{"compound": "Li4FeSbPo2O12", "space_group": "P1", "method": "r²SCAN", "occupation n_3d per Fe atom": 5.7, "occupied Fe 3d band center relative to the valence band maximum [eV]": -4.11, "occupation n_5s per Sb atom": 0.7, "occupied Sb 5s band center relative to the valence band maximum [eV]": -8.55, "occupation n_5p per Sb atom": 1.1, "occupied Sb 5p band center relative to the valence band maximum [eV]": -5.31}
{"compound": "BaCaSc2F10", "space_group": "I4/mmm, No. 139", "method": "r²SCAN", "occupation n_5p per Ba atom": 5.9, "occupied Ba 5p band center relative to the valence band maximum [eV]": -8.60, "occupation n_3d per Sc atom": 1.0, "occupied Sc 3d band center relative to the valence band maximum [eV]": -2.36, "occupation n_2p per F atom": 5.7, "occupied F 2p band center relative to the valence band maximum [eV]": -1.54}
{"compound": "Ca3ZnAl4O10", "space_group": "Pca21, No. 29", "method": "r²SCAN", "occupation n_3d per Zn atom": 9.9, "occupied Zn 3d band center relative to the valence band maximum [eV]": -3.96, "occupation n_3p per Al atom": 0.7, "occupied Al 3p band center relative to the valence band maximum [eV]": -3.26, "occupation n_2p per O atom": 5.3, "occupied O 2p band center relative to the valence band maximum [eV]": -2.16}
{"compound": "Ca3Pd3Tl2Pb", "space_group": "Amm2, No. 38", "method": "r²SCAN", "occupation n_6s per Pb atom": 1.7, "EF-referenced center of mass of the occupied Pb 6s partial DOS [eV]": -8.78, "occupation n_6p per Pb atom": 3.1, "EF-referenced center of mass of the occupied Pb 6p partial DOS [eV]": -2.43}
{"compound": "La4AgGa3", "space_group": "P4/mmm, No. 123", "method": "r²SCAN", "occupation n_4s per Ga atom": 1.2, "EF-referenced center of mass of the occupied Ga 4s partial DOS [eV]": -5.85, "occupation n_4p per Ga atom": 2.0, "EF-referenced center of mass of the occupied Ga 4p partial DOS [eV]": -1.33}
{"compound": "Pd2PtAg2Au2", "space_group": "C2/m", "method": "r²SCAN", "occupation n_4d per Pd atom": 9.4, "EF-referenced center of mass of the occupied Pd 4d partial DOS [eV]": -2.21, "occupation n_5d per Pt atom": 9.2, "EF-referenced center of mass of the occupied Pt 5d partial DOS [eV]": -2.35, "occupation n_4d per Ag atom": 9.8, "EF-referenced center of mass of the occupied Ag 4d partial DOS [eV]": -4.35}
{"compound": "Ba2Pt5Ag5", "space_group": "Pmmm", "method": "r²SCAN", "occupation n_5p per Ba atom": 6.0, "EF-referenced center of mass of the occupied Ba 5p partial DOS [eV]": -13.44, "occupation n_5d per Pt atom": 9.2, "EF-referenced center of mass of the occupied Pt 5d partial DOS [eV]": -2.52, "occupation n_4d per Ag atom": 9.8, "EF-referenced center of mass of the occupied Ag 4d partial DOS [eV]": -4.81}